DFT results

## Lu3Zr/a-SiO2 gate stack
r2SCAN with HSE06 band edges results
remark: a learned potential made the glass; doubtful
Schottky barrier height for holes: 5.945 eV